First-principles data

CrHf₂Ge₂TaN₈ (space group P222₁)
functional: DFT-r2SCAN
rise of the highest Raman-active line for 1% of linear compression: 37.5 cm⁻¹

Ca2Pd3ZnGe4 (space group P-4m2)
functional: DFT-r2SCAN
wavelength (dip in reflectance): 420 nm
reflectance (dip in reflectance): 30 %

CmCl₃ (space group P6₃/m)
functional: DFT-r2SCAN
electron mass (in the ab plane): 46 m_e

SrCaMgAs₂ (space group Cmc2₁)
functional: r2SCAN and r2SCAN+rVV10
remark: signs depend on the cell's orientation
Pockels coefficient (r23): -2.29 pm/V
Pockels coefficient (r42): -1.28 pm/V
Pockels coefficient (r33): 1.20 pm/V
Pockels coefficient (r51): 0.69 pm/V
Pockels coefficient (r13): -0.54 pm/V

C₃₂H₂₆Mn₂N₄O₁₀ (space group P1̄)
functional: r2SCAN+rVV10
hole mass (at 23° from [1−10]): 7.8 m_e
hole mass (at 7° from [110]): 29 m_e

Sn₃PtS₄Se₄ (space group P3m1)
functional: r2SCAN+D3(BJ)
formation energy: -0.51 eV/atom

BaAg2SnS2Se2 (space group C2)
functional: DFT-PBEsol
lowest optical phonon at the zone centre (negative if imaginary): 34.59 cm⁻¹

PbHgS₂ (space group P3m1), on the lattice of CdHgS2
functional: DFT-r2SCAN
lowest optical phonon at the zone centre (negative if imaginary): -47.40 cm⁻¹

amorphous Si94B6 oxide
functional: DFT-r2SCAN
remark: a learned potential made the glass
static dielectric constant: 3.731

NaLiSe (space group Pnma), holes
functional: r2SCAN with spin–orbit coupling
Seebeck coefficient at 600 K (doping 1e+18 per cm³): 670 μV/K
Seebeck coefficient at 600 K (doping 1e+19 per cm³): 472 μV/K
Seebeck coefficient at 600 K (doping 1e+20 per cm³): 281 μV/K
Seebeck coefficient at 600 K (doping 1e+21 per cm³): 118 μV/K

BiMgCrO₅ (space group P2₁/c)
functional: r2SCAN+U
shear modulus: 31.1 GPa
Young's modulus: 81.3 GPa
Poisson ratio: 0.31
density: 5.50 g/cm³
hydrostatic bulk modulus: 68.8 GPa
universal anisotropy index: 1.9

Cs₂NaMnO₄ (space group P2₁/m)
functional: r2SCAN+U
hole mass (along b): 3.1 m_e
hole mass (at 4° from [10−1]): 16 m_e
hole mass (at 14° from [101]): 29 m_e

AuAsTe (space group C2/c)
functional: DFT-HSE06
mean distance from the As site to its 4 nearest neighbours: 2.626 Å

Y₂O₂(CN₂) (space group P3̄m1), CB electrons
functional: HSE06 with spin–orbit coupling
Seebeck coefficient at 300 K (doping 1e+18 per cm³): -467 μV/K
Seebeck coefficient at 300 K (doping 1e+19 per cm³): -272 μV/K
Seebeck coefficient at 300 K (doping 1e+20 per cm³): -108 μV/K
Seebeck coefficient at 300 K (doping 1e+21 per cm³): -34 μV/K

Ti₃Mn₂Fe (space group P4/mmm), +1.5% biaxial strain in the (001) plane
functional: DFT-r2SCAN
remark: doubtful
volume: 13.9 Å³/atom

rock-salt SrTe (space group Fm3̄m)
functional: vdW-DF3-opt2
bulk modulus: 36 GPa
experimental value: bulk modulus 40 GPa

Cu₂(AsO₄)Cl (space group P2₁/m), at 300 K
functional: DFT-r2SCAN
median speed (heat carriers along the best direction): 2.4 km/s
median lifetime (heat carriers along the best direction): 8.5 ps

RbNaMgO2 (space group C2/c), +3% biaxial strain in the (001) plane
functional: r2SCAN+D3(BJ)
lowest optical phonon at the zone centre (negative if imaginary): 53.20 cm⁻¹
mean electronic relative permittivity: 2.826
long-wavelength refractive index (mean over directions): 1.681

LiSrBO3 (space group P21/c), on the r2SCAN structure
functional: r2SCAN with independent particles and HSE06's gap, where absorption reaches 1 per μm
remark: by direct transitions alone, 0.89 eV above the indirect gap
computed optical gap: 7.12 eV
experimental value: LiSrBO3 (P21/c): optical gap 5.81 eV (powder, sol-gel phosphor host, Gd-doped samples studied, diffuse reflectance)

Mg₃TeO₆ (space group R3̄), point defect Oᵢ
functional: r2SCAN with HSE06 band edges
transition level above valence band (+2/+1): 0.52 eV
transition level below conduction band (+2/+1): 4.58 eV
transition level above valence band (+1/0): 1.34 eV
transition level below conduction band (+1/0): 3.76 eV
transition level above valence band (0/-2): 3.43 eV
transition level below conduction band (0/-2): 1.67 eV

NbSeCl3 (space group P2/c)
functional: r2SCAN+rVV10
electron density of states mass: 2.2 m_e
effective density of conduction states at 300 K: 7.9e+19 per cm³
distance to the next conduction band: 0.27 eV
hole mass: 2.1 m_e
hole density of states mass: 2.0 m_e
effective density of valence states at 300 K: 7.3e+19 per cm³

Ca2ZnPN (space group P21/m)
functional: DFT-r2SCAN
shear modulus: 43.8 GPa
Young's modulus: 109 GPa
Poisson ratio: 0.24
density: 3.38 g/cm³
hydrostatic bulk modulus: 67.7 GPa
universal anisotropy index: 0.40

MnPt4Al3 (space group R-3m)
functional: DFT-r2SCAN
computed band gap with spin-orbit coupling: 0.00 eV

Hf₄In₃ (space group P6/mmm)
functional: DFT-r2SCAN
bulk modulus: 113 GPa